Simulation summary

1. TiAl(101) on Sr2TiO4(001) (K2NiF4 structure): r2SCAN+rVV10 (remark: this method failed a lab check: a work of adhesion's change between two substrates) work of separation 1.49 J/m², work of adhesion (at most twice the metal's surface energy) 1.49 J/m², contact angle 106 degrees
2. Zr6IrBi2 (#189): r2SCAN meta-GGA mean Bader charge (Zr) 1.05 e, mean Bader charge (Ir) -2.84 e, mean Bader charge (Bi) -1.72 e